compound; symmetry; method; effective mass of holes in the a–b plane [m_e]
HgRbCsF6; P3m1, #156; r²SCAN; 16